Computed values

Ca2Pd3CuAs4 [P-4m2]; r²SCAN; CIELAB lightness L* 74; CIELAB a* 11; b* value 25; chroma (C*ab) 27
Zr5Ga2Si [I4/mcm]; r²SCAN; worst-axis ρ0λ 25.1 ×10⁻¹⁶ Ω m²; current spin polarization 44 %
SrTaON2 [C2/m]; r²SCAN; hole effective mass mh* at 2° from [100] 1.3 m_0; hole eff. mass (b direction) 3.5 m_0; hole effective mass at 2° from the c* axis 16 m_0
SrSbF7 [P-1]; r²SCAN; elastic stiffness constant C11 76.9 GPa; elastic stiffness constant C12 22.7 GPa; elastic stiffness constant C13 13.0 GPa; elastic stiffness constant C22 61.3 GPa; elastic stiffness constant C23 37.4 GPa; elastic stiffness constant C33 48.0 GPa
BaSeF [C2/m]; r²SCAN+rVV10; occupation n_5p per Ba atom 6.0; band center ε_5p − E_VBM of occupied Ba states -12.01 eV; occupation n_4p per Se atom 4.7; band center ε_4p − E_VBM of occupied Se states -1.80 eV; occupation n_2p per F atom 5.7; band center ε_2p − E_VBM of occupied F states -4.49 eV
Mg16ZrAl12 [R3m]; r²SCAN; g(EF) 0.36 per eV per atom
Y6Pt2S [P21/c]; r²SCAN; mean net atomic charge of Y from Bader analysis 1.27 e; mean net atomic charge of Pt from Bader analysis -2.96 e; mean net atomic charge of S from Bader analysis -1.71 e
Te2SeO7 [Pmn21], interstitial O; r²SCAN+rVV10 with HSE06 band edges (remark: further charges may be stable); zero-phonon energy for electron capture at a centre of charge 0 2.74 eV; classical barrier for nonradiative electron capture in the 0 charge state 0.00 eV
Y2Cu2Sn [P4/mbm]; r²SCAN; computed band gap Eg 0.00 eV
Fe3Al2B2 (10-1) surface [P2/m], Al-terminated, with Fe beneath; r²SCAN; local moment on the iron atoms nearest the surface 2.17 μB
Mg2Al2Se4S [P-3m1], at 300 K; r²SCAN+rVV10; upper cut-off frequency enclosing 50% of the integrated spectral thermal conductivity κ(ω) 68 cm-1; upper cut-off frequency enclosing 90% of the integrated spectral thermal conductivity κ(ω) 127 cm-1
B1 magnesium oxide, Ga–Li complex (Ga(Mg)–Li(Mg)); PBE0; (+1/0) CTL above the VBM 0.41 eV; (0/−2) CTL above the VBM 6.48 eV